formula, symmetry, method, result
monoclinic Cs2Cu2ZrTe4, No. 5, DFT-r2SCAN, volume of the unit cell 1251 Å³; number of formula units Z 4
hexagonal TiWP2, No. 194, DFT-PBEsol, volume of the unit cell (Z = 2) 115.3 Å³